- orthorhombic BaCaMgSbP in Cmc2$_{1}$: DFT-r2SCAN (remark: signs depend on the cell's orientation) second-harmonic generation coefficient d33 -34.5 pm/V, second-harmonic generation coefficient d31 1.88 pm/V, second-harmonic generation coefficient d32 1.24 pm/V
- LaWBO6 in P21: DFT-r2SCAN (remark: signs depend on the cell's orientation) second-harmonic generation coefficient d16 1.33 pm/V, second-harmonic generation coefficient d23 0.70 pm/V, second-harmonic generation coefficient d14 -0.40 pm/V, second-harmonic generation coefficient d22 -0.22 pm/V
- monoclinic Zn$_{2}$Al$_{2}$S$_{5}$ in P2$_{1}$: DFT-r2SCAN (remark: signs depend on the cell's orientation) second-harmonic generation coefficient d22 -7.71 pm/V, second-harmonic generation coefficient d23 4.05 pm/V, second-harmonic generation coefficient d16 3.76 pm/V, second-harmonic generation coefficient d14 0.10 pm/V
- triclinic BaAg$_{2}$SiSeS$_{3}$ in P1: DFT-r2SCAN (remark: signs depend on the cell's orientation) second-harmonic generation coefficient d11 9.67 pm/V, second-harmonic generation coefficient d22 6.35 pm/V, second-harmonic generation coefficient d23 -5.94 pm/V, second-harmonic generation coefficient d13 -3.17 pm/V, second-harmonic generation coefficient d12 -3.05 pm/V, second-harmonic generation coefficient d31 2.62 pm/V
- tetragonal ordered Ba$_{0.5}$Ca$_{0.5}$TiN$_{2}$ in P4mm: DFT-r2SCAN (remark: signs depend on the cell's orientation) second-harmonic generation coefficient d33 22.3 pm/V, second-harmonic generation coefficient d31 13.0 pm/V
- YF3 in P63cm: DFT-r2SCAN (remark: signs depend on the cell's orientation) second-harmonic generation coefficient d33 0.02 pm/V, second-harmonic generation coefficient d31 -0.01 pm/V
- chalcopyrite CuGaS$_{2}$: DFT-r2SCAN (remark: signs depend on the cell's orientation) second-harmonic generation coefficient d14 14.4 pm/V
- Ag2GaAlS4 in I-4: DFT-r2SCAN (remark: signs depend on the cell's orientation) second-harmonic generation coefficient d14 8.79 pm/V, second-harmonic generation coefficient d31 -4.61 pm/V
- C5H4MgN2O5 in P21: DFT-r2SCAN (remark: signs depend on the cell's orientation) second-harmonic generation coefficient d23 -1.15 pm/V, second-harmonic generation coefficient d14 1.08 pm/V, second-harmonic generation coefficient d16 0.67 pm/V, second-harmonic generation coefficient d22 -0.55 pm/V
- orthorhombic KF·2H$_{2}$O in Pmc2$_{1}$: DFT-r2SCAN (remark: signs depend on the cell's orientation) second-harmonic generation coefficient d33 0.23 pm/V, second-harmonic generation coefficient d31 0.13 pm/V, second-harmonic generation coefficient d32 -0.03 pm/V
- beta-Cu$_{2}$HgI$_{4}$ in I-42m: DFT-r2SCAN (remark: signs depend on the cell's orientation) second-harmonic generation coefficient d14 -79.2 pm/V
- monoclinic Ca$_{3}$Ga$_{2}$Ge$_{4}$O$_{14}$ in C2: DFT-r2SCAN (remark: signs depend on the cell's orientation) second-harmonic generation coefficient d22 -1.44 pm/V, second-harmonic generation coefficient d16 1.30 pm/V, second-harmonic generation coefficient d23 0.06 pm/V, second-harmonic generation coefficient d14 -0.04 pm/V
- Y(CO3)F in P-62m: DFT-r2SCAN (remark: signs depend on the cell's orientation) second-harmonic generation coefficient d11 0.58 pm/V
- tetragonal Ga$_{2}$GeS in I-42d: DFT-r2SCAN (remark: signs depend on the cell's orientation) second-harmonic generation coefficient d14 -105 pm/V
- orthorhombic MgBeO$_{2}$ in Pna2$_{1}$: DFT-r2SCAN (remark: signs depend on the cell's orientation) second-harmonic generation coefficient d33 -0.98 pm/V, second-harmonic generation coefficient d31 0.46 pm/V, second-harmonic generation coefficient d32 0.14 pm/V
- tetragonal ordered Mg$_{0.4}$Hg$_{0.2}$Zn$_{0.4}$Se in I-4m2: DFT-r2SCAN (remark: signs depend on the cell's orientation) second-harmonic generation coefficient d31 -25.5 pm/V